Computed values

[DFT (PBEsol)] TiAu4 in I4/m, +0.8% biaxial strain in the (110) plane: lowest zone-centre optic mode frequency (negative when imaginary) = 71.45 cm⁻¹
[HSE06 hybrid DFT] ferroelectric orthorhombic hafnium(IV) oxide, Sc–H complex (Sc_{Hf}–H_{i}): E_b for E_F at midgap (positive if bound) = 0.44 eV, E_b for E_F at the CBM (positive if bound) = -0.02 eV, E_b for neutral defects (positive if bound) = 5.21 eV